Compound & Space group & Functional & Remark & Result \\
\hline
SrZn$_2$ & I4$_1$/amd, No. 141 & r2SCAN meta-GGA & - & unit cell volume (Z = 4) 303.8 Å³ \\
AgSnSi2Te6 & C2/c & r²SCAN+rVV10 & - & volume of the unit cell 1252 Å³; number of formula units Z 4 \\
B$_2$O$_7$Zn$_4$ & P1, No. 1 & r2SCAN meta-GGA & - & conventional cell volume 148.6 Å³; number of formula units Z 1; volume per atom 11.43 Å³ \\
Nb2VAu9 & P-3m1 & HSE06 hybrid DFT & doubtful & cell volume (12 atoms) 214.8 Å³ \\
chalcopyrite silver indium selenide & - & rVV10 & - & cell volume V (Z = 4) 468.6 Å³ \\
As$_2$BiCa$_4$Mg$_2$Sb & Cm, No. 8 & DFT (PBEsol) & - & cell volume 551.8 Å³; number of formula units Z 2; volume per atom 27.59 Å³ \\
ThGeI6 & P-31c & r²SCAN+rVV10 & - & cell volume 652.5 Å³; number of atoms in the cell 16; volume per atom 40.78 Å³ \\
As$_6$NiP$_2$Ru$_3$ & P2/m, No. 10 & r2SCAN meta-GGA & - & unit-cell volume (Z = 1) 193.1 Å³ \\
Cu$_3$S$_3$SeTa & R3m, No. 160 & r2SCAN meta-GGA & - & volume of the conventional unit cell (hexagonal axes, Z = 3) 509.2 Å³ \\
AlO$_6$SbTi & P4$_2$nm, No. 102 & r2SCAN meta-GGA & - & volume of the unit cell 185.0 Å³; number of formula units Z 2 \\
Nb$_4$NiP & I422, No. 97 & r²SCAN+rVV10 & - & unit-cell volume 186.0 Å³; number of atoms in the cell 12 \\
CoFeGeRu & P4/nmm, No. 129 & r2SCAN meta-GGA & - & volume of the unit cell 99.68 Å³; number of formula units Z 2; volume per atom 12.46 Å³ \\
N$_{48}$ScTa$_{24}$Y$_7$ & Cm, No. 8 & r²SCANh & - & unit-cell volume 1798 Å³; number of formula units Z 2; volume per atom 11.24 Å³ \\
AuLa$_2$Li$_5$Y$_4$ & I4/mmm, No. 139 & r2SCAN meta-GGA & - & unit cell volume (Z = 2) 628.4 Å³; volume per atom 26.18 Å³ \\
GeIn$_2$MgN$_4$ & I$\bar{4}$2m, No. 121 & optB86b-vdW & - & cell volume V (Z = 2) 220.2 Å³ \\
C$_3$Mn$_2$V$_2$ & R$\bar{3}$m, No. 166 & DFT (PBEsol) & - & unit-cell volume (hexagonal axes) 191.1 Å³; number of formula units Z 3 \\